CrFePd3Pt3 in Amm2 by MS-PBEl (remark: another spin order may be lower) => total spin moment 7.65 μB/formula unit
KGa2I3Br4 in P-1 by r2SCAN+rVV10 => total spin moment 0.00 μB/formula unit
Tl3MnIn3Cl8 in R-3m by r2SCAN+U+rVV10 => total spin moment 5.00 μB/formula unit
Sc2Co3Ga in P63/mmc by r2SCAN meta-GGA => total spin moment 3.74 μB/formula unit
MgThN2 in R-3m by r2SCAN+rVV10 => total spin moment 0.00 μB/formula unit
LiPb3SiSe4Cl3 in P63 by HSE06 hybrid DFT => total spin moment 0.00 μB/formula unit
V2TaNbO8 in Pm by AM05+U (remark: another spin order may be lower) => total spin moment 3.81 μB/formula unit
Ca3Fe2O5Br2 in Imm2 by r2SCAN+U => total spin moment 0.00 μB/formula unit
YSc2Si2 in P42/mnm by r2SCAN meta-GGA (remark: the magnetic order is undecided) => total spin moment 0.6 μB/formula unit
CsAuBr3 perovskite in I4/mmm by PBE0 => total spin moment 0.00 μB/formula unit
Rb2PdF6 in Fm-3m by HSE06 hybrid DFT => total spin moment 0.00 μB/formula unit
Fe2Pd5Pt in I4/mmm by HSE06 hybrid DFT (remark: another spin order may be lower) => total spin moment 9.46 μB/formula unit
In2S3 in I41md by HSE06 hybrid DFT => total spin moment 0.00 μB/formula unit
CsLa2Br4Cl in C2/m by HSE06+D3 => total spin moment 0.00 μB/formula unit
Tl2HgSnSe4 in I-42m by r2SCAN+rVV10 => total spin moment 0.00 μB/formula unit
TiVMoSnS8 in P2/m by r2SCAN+rVV10 (remark: another spin order may be lower) => total spin moment 2.45 μB/formula unit
SrCoP in P63/mmc by r2SCAN meta-GGA => total spin moment 0.00 μB/formula unit
WRh2 in P21/m by r2SCAN meta-GGA => total spin moment 0.00 μB/formula unit
Co2NiGaN in P4/mmm by DFT (PBEsol) => total spin moment 1.50 μB/formula unit
K3Pt4In4 in I-43m by r2SCAN meta-GGA => total spin moment 0.00 μB/formula unit
beta-Al2TiO5 in Cmcm by HSE06 hybrid DFT => total spin moment 0.00 μB/formula unit
Heusler MnNi2Si by PW91 => total spin moment 3.68 μB/formula unit
Sc3Mn2IrGe3 in Amm2 by N12 (remark: other calculations of this phase find no net moment) => total spin moment 3.39 μB/formula unit
MoNbAl6 in C2/m by r2SCAN meta-GGA (remark: another spin order may be lower) => total spin moment 0.61 μB/formula unit